Task: estimate the r²SCAN result for Y<sub>2</sub>Ir<sub>4</sub>ZnGa<sub>3</sub> (space group P-4m2, No. 115).
Answer: formation enthalpy -0.8 eV atom⁻¹

Task: estimate the r²SCAN result for Ca<sub>2</sub>Pd<sub>4</sub>InAs<sub>3</sub> (space group P-4m2, No. 115).
Answer: formation enthalpy -0.8 eV atom⁻¹

Q: What does TPSS give for MgIn<sub>2</sub>HfO<sub>6</sub> (space group R-3, No. 148)?
A: The formation enthalpy is -2.4 eV atom⁻¹.

Task: estimate the r²SCANh result for CaTm2Te4 (space group P2/m).
Answer: formation enthalpy -1.8 eV atom⁻¹

Task: estimate the LDA result for PbClI (space group P4/nmm) (remark: doubtful: it includes the strain energy of another functional's geometry).
Answer: formation enthalpy -1.3 eV atom⁻¹

Q: What does r²SCAN+rVV10 give for C<sub>16</sub>H<sub>38</sub>Cl<sub>2</sub>CuN<sub>6</sub>O<sub>8</sub> (space group P-1, No. 2)?
A: The formation enthalpy is -0.2 eV atom⁻¹.

Q: What does r²SCAN+U give for LiBa<sub>3</sub>Mo<sub>2</sub>O<sub>9</sub> (space group P-3m1, No. 164)?
A: The formation enthalpy is -2.7 eV atom⁻¹.

Q: What does r²SCAN give for Zr<sub>2</sub>Fe<sub>3</sub>Si<sub>4</sub> (space group Cmce, No. 64)?
A: The formation enthalpy is -0.6 eV atom⁻¹.

Q: What does PBEsol give for Mg<sub>3</sub>Hg<sub>2</sub>ZnS<sub>6</sub> (space group P3m1, No. 156)?
A: The formation enthalpy is -0.9 eV atom⁻¹.

Q: What does r²SCAN give for GaSi<sub>3</sub>C<sub>3</sub>N (space group Pm, No. 6)?
A: The formation enthalpy is -0.4 eV atom⁻¹.

Task: estimate the r²SCAN+rVV10 result for Rb<sub>2</sub>InSbI<sub>6</sub> (space group R3, No. 146).
Answer: formation enthalpy -0.9 eV atom⁻¹

Q: What does r²SCAN give for YAu<sub>3</sub>Ga<sub>3</sub> (space group P2<sub>1</sub>/m, No. 11)?
A: The formation enthalpy is -0.5 eV atom⁻¹.

Task: estimate the r²SCAN result for Na<sub>2</sub>InNpS<sub>4</sub> (space group P2/m, No. 10).
Answer: formation enthalpy -1.5 eV atom⁻¹

Q: What does HSE06 give for MgPt<sub>4</sub>PdSb (space group P4/mmm, No. 123)?
A: The formation enthalpy is -0.6 eV atom⁻¹.

Task: estimate the HSE06 result for BaPd<sub>2</sub>Te<sub>4</sub> (space group P2<sub>1</sub>/m, No. 11).
Answer: formation enthalpy -0.9 eV atom⁻¹

Task: estimate the r²SCAN result for MnGaAl (space group P4/nmm, No. 129).
Answer: formation enthalpy -0.2 eV atom⁻¹

Task: estimate the r²SCAN result for La<sub>2</sub>TiNbO<sub>3</sub>N<sub>3</sub> (space group Pm, No. 6).
Answer: formation enthalpy -2.6 eV atom⁻¹

Q: What does HSE06 give for LaNiSb<sub>2</sub> (space group P4/nmm, No. 129) (remark: doubtful: it includes the strain energy of another functional's geometry)?
A: The formation enthalpy is -0.9 eV atom⁻¹.

Q: What does r²SCAN give for Ti<sub>4</sub>MoPd<sub>3</sub> (space group P4/mmm, No. 123)?
A: The formation enthalpy is -0.4 eV atom⁻¹.

Q: What does r²SCAN+D4 give for ordered In<sub>0.625</sub>Ga<sub>0.375</sub>Se<sub>0.875</sub>S<sub>0.125</sub> (space group P3m1, No. 156) (remark: doubtful: it includes the strain energy of another functional's geometry)?
A: The formation enthalpy is -0.7 eV atom⁻¹.

Q: What does r²SCAN+rVV10 give for MnSnSe<sub>4</sub> (space group P2/m, No. 10)?
A: The formation enthalpy is -0.5 eV atom⁻¹.

Task: estimate the r²SCAN result for CsCuHfSe<sub>3</sub> (space group Cmcm, No. 63).
Answer: formation enthalpy -1.3 eV atom⁻¹

Task: estimate the PET-MAD-S 1.6 (machine-learned potential) result for PbSn<sub>5</sub>Te<sub>6</sub> (space group C2/m, No. 12).
Answer: formation enthalpy -0.3 eV atom⁻¹

Task: estimate the r²SCAN result for Sr<sub>5</sub>Pd<sub>4</sub> (space group C2/m, No. 12).
Answer: formation enthalpy -0.5 eV atom⁻¹

Q: What does r²SCAN give for BaMg2Si2O7 (space group C2/c)?
A: The formation enthalpy is -3.1 eV atom⁻¹.

Measurements on HfSi (Pnma) find a formation enthalpy of -34 kcal/mol (298 K, listed as formation energy).
Task: estimate the revTPSS result for FeB-type hafnium monosilicide.
Answer: formation enthalpy -1.0 eV atom⁻¹

Task: estimate the r²SCAN result for vanadium digermanide (space group P6<sub>2</sub>22, No. 180).
Answer: formation enthalpy -0.1 eV atom⁻¹

Task: estimate the r²SCAN result for Ti<sub>2</sub>NiIrCu<sub>2</sub>Al<sub>2</sub> (space group P-4m2, No. 115).
Answer: formation enthalpy -0.6 eV atom⁻¹

Q: What does r²SCAN+U give for Ag<sub>3</sub>Fe(AsO<sub>4</sub>)<sub>2</sub> (space group C2/m, No. 12)?
A: The formation enthalpy is -1.1 eV atom⁻¹.

Task: estimate the WC result for RuNi<sub>4</sub>Al<sub>5</sub> (space group P4/mmm, No. 123) (remark: doubtful: it includes the strain energy of another functional's geometry).
Answer: formation enthalpy -0.7 eV atom⁻¹

Task: estimate the r²SCAN+SOC result for La<sub>2</sub>Ru<sub>4</sub>ZnGe<sub>3</sub> (space group P-4m2, No. 115).
Answer: formation enthalpy -0.5 eV atom⁻¹

Q: What does SevenNet-0 (machine-learned potential) give for ordered FeGe<sub>2</sub>Se<sub>0.5</sub>Te<sub>2.5</sub> (space group C2/m, No. 12)?
A: The formation enthalpy is 0.0 eV atom⁻¹.